Sr5NbN5 [No. 57] by HSE → ion-clamped dielectric constant 5.18, real part of the refractive index 2.28, double refraction 0.036, reflectance R (hν < Eg) 0.152, αe 29.3 Å³ per formula unit
Sr14Sn3As12 [No. 146] by r2SCAN and r2SCAN+rVV10 → ion-clamped dielectric constant 9.46, ionic dielectric constant ε_ion 10.4, real part of the refractive index 3.08, double refraction 0.038, reflectance R (hν < Eg) 0.259, αe 150 Å³ per formula unit
ScTaCo2Sb2 [No. 31] by r²SCAN → ion-clamped dielectric constant 17.1, ionic dielectric constant ε_ion 8.43, real part of the refractive index 4.13, double refraction 0.003, reflectance R (hν < Eg) 0.372, αe 21.4 Å³ per formula unit
PbB5O7F3 [No. 36] by HSE → ion-clamped dielectric constant 2.58, real part of the refractive index 1.60, double refraction 0.135, reflectance R (hν < Eg) 0.054, αe 14.6 Å³ per formula unit